Computed values

crystal; space group; lab value; method; remark; result
Nb2Co3NiSi4; P-4m2; -; DFT-PBEsol; -; "density ρ 7.074 g/cc; average distance from each atom to its closest neighbor 2.322 Å; a 3.576 Å; c-axis length 9.798 Å; ⟨d_NN⟩ (Nb site, 16-fold coordination) 2.905 Å"
rhombohedral C2 Ta1 W1; R-3m, rhombohedral; -; DFT-r2SCAN; -; "density ρ 15.05 g/cc; energy relative to competing phases 230 meV atom⁻¹; cohesive energy E_c 7.99 eV per atom; N(E_F) 0.37 per eV per atom"
Pr2C2Te; C2/c; -; DFT-r2SCAN; -; "density ρ 6.22 g/cc; energy relative to competing phases -63 meV atom⁻¹; N(E_F) 0.24 per eV per atom"
Cu2Au2Si; Fmm2; -; DFT-r2SCAN; -; density ρ 11.8 g/cc
C12H8AgN5S3; C2; -; r2SCAN+D3(BJ); -; "density ρ 1.938 g/cc; average distance from each atom to its closest neighbor 1.264 Å; a 29.56 Å; unit cell dimension b 5.815 Å; c-axis length 4.272 Å; cell angle beta (conventional cell) 95.89 °"
Co2Al5; P63/mmc; density = 4.329 g/cm³ (X-ray); DFT-PBEsol; -; "density ρ 4.45 g/cc; energy relative to competing phases -25 meV atom⁻¹; N(E_F) 0.13 per eV per atom"
tetragonal Al1 O6 Pt1 Te1; P42nm, tetragonal; -; DFT-r2SCAN; -; density ρ 7.55 g/cc
tetragonal Bi3 Pd4 Pt1 Sr2; P-4m2, tetragonal; -; DFT-r2SCAN; -; density ρ 9.92 g/cc
non-crystalline WNi (atomic ratio W:Ni = 71:29); -; -; DFT-r2SCAN; a learned potential made the glass; "density ρ 16.764 g/cc; average coordination number 12.58; bond length averaged over all bonds 2.761 Å; energy of formation ΔE_f 0.284 eV per atom"
monoclinic Mg3 O2 S1; C2/m, monoclinic; -; r2SCAN+rVV10; -; "density ρ 2.71 g/cc; energy relative to competing phases 71 meV atom⁻¹; cohesive energy E_c 4.88 eV per atom"
glassy Al–Si–Sr–O (22.5 at.% Al, 12.6 at.% Si, 3 at.% Sr and 61.9 at.% O); -; -; r2SCAN+rVV10; a learned potential made the glass; "density ρ 3.000 g/cc; Young's modulus (Y) 102.252 GPa; average cation coordination number 4.531; bond length averaged over all bonds 1.860 Å; energy of formation ΔE_f -3.145 eV per atom"
TaMoSi4C6; P3m1; -; DFT-r2SCAN; -; "density ρ 5.595 g/cc; average distance from each atom to its closest neighbor 1.921 Å; a 3.131 Å; c-axis length 16.13 Å; ⟨d_NN⟩ (Ta site, 4-fold coordination) 2.066 Å"